First-principles data

| compound | symmetry | functional | atomic volume [Å3/atom] |
|---|---|---|---|
| lithium yttrium nickel germanide (LiYNiGe) | F-43m | r2SCAN meta-GGA | 15.4 |